{"compound": "In2SiF6", "space_group": "P-3m1, trigonal", "method": "DFT (r2SCAN)", "In 5s orbital occupancy per atom": 1.8, "normalized first moment of the occupied In 5s projected density of states about the VBM [eV]": -0.82, "In 5p orbital occupancy per atom": 0.4, "normalized first moment of the occupied In 5p projected density of states about the VBM [eV]": -3.88, "Si 3p orbital occupancy per atom": 0.7, "normalized first moment of the occupied Si 3p projected density of states about the VBM [eV]": -6.22}
{"compound": "FePO4·H2O", "space_group": "C2/c, monoclinic", "method": "r2SCAN+U", "stiffness coefficient c46 [GPa]": 3.0}
{"compound": "LaY3Hf4O14", "space_group": "R-3m, rhombohedral", "method": "hybrid DFT (HSE06)", "calculated electronic band gap [eV]": 5.22}
{"compound": "antiperovskite Co3InN", "method": "DFT (r2SCAN)", "interband imaginary permittivity ε″ at 3 eV": 10, "interband imaginary permittivity ε″ at 5 eV": 17}
{"compound": "LiCd2InSe2S2", "space_group": "Fmm2, orthorhombic", "method": "r2SCAN+D3(BJ)", "calculated lowest direct bandgap [eV]": 1.808}
{"compound": "SrAlSi5O2N7", "space_group": "P1, triclinic", "system": "hole carriers", "method": "r2SCAN + spin-orbit coupling", "maximum S²σ/τ at room temperature [×10¹⁰ W/(m K² s)]": 6.8, "maximum S²σ/τ at 600 K [×10¹⁰ W/(m K² s)]": 15, "maximum S²σ/τ at 900 K [×10¹⁰ W/(m K² s)]": 18}
{"compound": "SrLa2Ru", "space_group": "R-3m", "method": "DFT (r2SCAN)", "principal component of the electric field gradient at the strontium site [×10²¹ V/m²]": 0.98, "Sr-site field-gradient asymmetry parameter": 0.00, "Sr quadrupolar coupling magnitude [MHz]": 7.23, "highest Sr NQR frequency [MHz]": 1.20, "principal component of the electric field gradient at the lanthanum site [×10²¹ V/m²]": 3.67, "La-site field-gradient asymmetry parameter": 0.00}
{"compound": "Zr2Au3Ga", "space_group": "Fmmm", "method": "DFT (r2SCAN)", "4d-projected local density of states at the Fermi level per eV per zirconium atom": 0.84, "5d-projected local density of states at the Fermi level per eV per gold atom": 0.086, "4s-projected local density of states at the Fermi level per eV per gallium atom": 0.041, "4p-projected local density of states at the Fermi level per eV per gallium atom": 0.37}
{"compound": "Nb10Si7", "space_group": "P-31m, trigonal", "method": "DFT (r2SCAN)", "Fermi-level density of states [per eV per atom]": 0.55}
{"compound": "Mg(AsF6)2", "space_group": "P-1, triclinic", "method": "r2SCAN+rVV10 and r2SCAN", "electron Fröhlich coupling constant": 3.41, "Eb (electron polaron) [meV]": 224, "m*_pol (electron) [m0]": 1.9, "mean energy of the longitudinal polar phonons [meV]": 62}
{"compound": "MgGaTe3", "space_group": "P21/m, monoclinic", "method": "r2SCAN+rVV10", "Ga 4s orbital occupancy per atom": 1.2, "occupied Ga 4s band center relative to the Fermi level [eV]": -7.40, "Ga 4p orbital occupancy per atom": 1.8, "Te 5s orbital occupancy per atom": 1.8, "occupied Te 5s band center relative to the Fermi level [eV]": -11.36, "Te 5p orbital occupancy per atom": 4.5}
{"compound": "NaAu9Zn3", "space_group": "C2/m", "method": "DFT (r2SCAN)", "average volume per atom [Å³/atom]": 17.7}
{"compound": "TaMoW8", "space_group": "P-1, triclinic", "method": "r2SCAN+SOC", "E_f [eV/atom]": -0.05}
{"compound": "MgAg2Zn3", "space_group": "Fmmm, orthorhombic", "method": "DFT (r2SCAN)", "principal component of the electric field gradient at the magnesium site [×10²¹ V/m²]": 0.58, "Mg-site field-gradient asymmetry parameter": 0.42, "Mg quadrupolar coupling magnitude [MHz]": 2.77, "highest Mg NQR frequency [MHz]": 0.804}
{"compound": "chalcopyrite CuBS2", "system": "In_Cu, substituted fraction x = 1/10", "method": "DFT (r2SCAN)", "ΔE_sub [eV]": 3.45}
{"compound": "Ta2V3Mn", "space_group": "R-3m", "method": "the bands' velocities (r2SCAN, with PBEsol's spin-orbit correction)", "ħω_p (r2SCAN, incl. any SOC correction) [eV]": 3.88}
{"compound": "Ba2Pd3Ga4Sn", "space_group": "C222, orthorhombic", "method": "r2SCAN+SOC", "density of states within about 0.4 eV of the Fermi energy [states/eV per atom]": 0.517}
{"compound": "SrCu2Si2(1 0 0) surface", "space_group": "I4/mmm, tetragonal", "system": "film thickness 8.3 Å", "method": "PET-OMat-S (machine-learned potential)", "surface energy σ [J/m2]": 0.99}
{"compound": "In3GaN3Sb", "space_group": "Cm, monoclinic", "method": "hybrid DFT (HSE06)", "remark": "doubtful: it includes the strain energy of another functional's geometry", "E_f [eV/atom]": 0.24}
{"compound": "AgCrGeSe3", "space_group": "Cmcm, orthorhombic", "method": "hybrid DFT (HSE06)", "high-frequency dielectric constant": 12.0, "refractive index n": 3.47, "linear birefringence": 0.355, "below-bandgap Fresnel reflectance": 0.305, "electronic polarizability [Å³ per formula unit]": 24.7}
{"compound": "LiCuO", "space_group": "I4/mmm, tetragonal", "system": "n-type carriers", "method": "HSE06 + spin-orbit coupling", "Seebeck coefficient at 600 K and a carrier concentration of 1e+18 cm⁻³ [μV K⁻¹]": -577, "Seebeck coefficient at 600 K and a carrier concentration of 1e+19 cm⁻³ [μV K⁻¹]": -380, "Seebeck coefficient at 600 K and a carrier concentration of 1e+20 cm⁻³ [μV K⁻¹]": -192, "Seebeck coefficient at 600 K and a carrier concentration of 1e+21 cm⁻³ [μV K⁻¹]": -59}
{"compound": "Mg2Pd3Sn", "space_group": "P-3m1", "system": "(11-20) surface, 11.3 Å film", "method": "MS0", "workfunction [eV]": 4.31}
{"compound": "Ca4Sb2S", "space_group": "I-42d, tetragonal", "system": "hole carriers", "method": "r2SCAN + spin-orbit coupling", "Seebeck coefficient at 600 K and a carrier concentration of 1e+18 cm⁻³ [μV K⁻¹]": 506, "Seebeck coefficient at 600 K and a carrier concentration of 1e+19 cm⁻³ [μV K⁻¹]": 313, "Seebeck coefficient at 600 K and a carrier concentration of 1e+20 cm⁻³ [μV K⁻¹]": 156, "Seebeck coefficient at 600 K and a carrier concentration of 1e+21 cm⁻³ [μV K⁻¹]": 56}
{"compound": "Li2PtO3", "space_group": "C2/m", "method": "DFT (r2SCAN)", "ΔE_hull [meV per atom]": 0.0, "cohesion energy [eV/atom]": 4.39, "mass density [g/cm³]": 7.67, "formation energy with SOC [eV/atom]": -1.510}